DFT results

C<sub>10</sub>H<sub>6</sub>S<sub>2</sub> (P-1)
functional: SCC-DFTB+LJ (tight binding)
remark: doubtful
mean electron effective mass: 7.17 m_e

Cd<sub>3</sub>(AsO<sub>4</sub>)<sub>2</sub> (cadmium arsenate) (P2<sub>1</sub>/c)
functional: DFT-r2SCAN
electrons per atom (filled shells, O 2p): 5.1
band centre from the valence band top (filled shells, O 2p): -2.27 eV

P4/nmm ZrSiSe (001)/Fm-3m SrO (100) interface
functional: r2SCAN+rVV10
remark: this method failed a lab check: work of separation
work of separation: 0.496 J/m²

Ba3 Lu4 O9 (R3)
functional: DFT-HSE06
electronic permittivity: 3.76
refractive index: 1.94
birefringence: 0.028
reflectance below the gap: 0.102
electronic polarisability: 29.5 Å³ per formula unit

Ba1 In1 Sr2 (I4/mmm)
functional: r2SCAN+SOC
volume: 47.4 Å³/atom

Cu2 Hf1 Pd1 (Pmmn)
functional: DFT-r2SCAN
bulk modulus: 162 GPa

Zr4C2S (R-3m)
functional: DFT-r2SCAN
resistivity times mean free path along worst axis: 139 ×10⁻¹⁶ Ω m²
spin polarisation of current: 19 %

La1 Ni1 P1 (P6<sub>3</sub>/mmc), selenium incorporated on the phosphorus sublattice (SeP), 1/12 substitution
functional: r2SCAN+rVV10
substitution energy: -0.16 eV

Al1 Ca1 Cu1 Zn1 (R3m)
functional: DFT-r2SCAN
elastic constant (C11): 158 GPa
elastic constant (C12): 42.1 GPa
elastic constant (C13): 19.9 GPa
elastic constant (C33): 79.8 GPa
elastic constant (C44): 20.6 GPa
elastic constant (C14): 4.2 GPa

Mo5Rh6Pd (Immm)
functional: DFT-r2SCAN
width of hyperbolic range: 0.00 eV
mean interband ε2 from 800 to 2500 nm: 86

Hf4GaN2 (Cmcm)
functional: DFT-r2SCAN
resistivity times mean free path along worst axis: 37.8 ×10⁻¹⁶ Ω m²

Al1 Cu2 Ga1 O4 (P2/m)
functional: r2SCAN+rVV10
net magnetic moment: 0.00 μB/atom

C<sub>2</sub>H<sub>4</sub>Cl<sub>2</sub> (Pnma)
functional: r2SCAN+rVV10
electron mass (along b): 1.4 m_e
electron mass (along a): 3.2 m_e
electron mass (along c): 9.7 m_e

Co7 Ir3 (Amm2)
functional: r2SCAN with spin–orbit coupling
magnetic anisotropy constant: 1.19 MJ/m³
magnetic anisotropy energy: 0.13 meV per magnetic atom
magnetic hardness parameter: 0.84
bound on the energy product: 423 kJ/m³
spin magnetisation: 1.46 T

Y3Pd4As4 (Immm)
functional: DFT-r2SCAN
electrons per atom (filled shells, Y 4d): 2.1
band centre from the Fermi level (filled shells, Y 4d): -3.12 eV
electrons per atom (filled shells, Pd 4d): 9.2
band centre from the Fermi level (filled shells, Pd 4d): -3.47 eV
electrons per atom (filled shells, As 4s): 1.5
band centre from the Fermi level (filled shells, As 4s): -11.90 eV

Ge2 Ni1 Ti1 (P4/nmm)
functional: DFT-r2SCAN
absorption of a small sphere in water (400 to 700 nm): 12 μm²/μm³
absorption of a small sphere in water (700 to 1350 nm): 4.6 μm²/μm³